Simulation summary

CaPdPtGa<sub>5</sub> [Imm2, orthorhombic] was studied in DFT-r2SCAN, where its product of resistivity and electron mean free path along the least favourable axis equals 20.9 ×10⁻¹⁶ Ω m².

Cr on Bi's site in Bi12SnO20 [I23] was studied in the study of a defect (r²SCAN, against HSE06's band edges), where its ΔE<sub>f</sub> of the defect at midgap under optimal growth conditions for its formation equals 1.65 eV and its E<sub>form</sub> (lowest-energy defect site, midgap E<sub>F</sub>, growth conditions favouring the defect) equals 1.65 eV.

monolayer InSe stacked on monolayer Mo<sub>x</sub>W<sub>1−x</sub>S<sub>2</sub> (x = 0.5) was studied in r²SCAN+rVV10 with HSE06 band edges (remark: this method failed a lab check: barrier for holes), where its VBO (Mo<sub>0.5</sub>W<sub>0.5</sub>S<sub>2</sub> relative to InSe) equals 0.368 eV.

Rb2Li2MgZnSe4 [C222] was studied in DFT-r2SCAN, where its conduction-band effective mass equals 0.25 m_0.